Computed values

rutile vanadium dioxide was studied in LDA, where its cell volume (Z = 2) equals 55.97 Å³.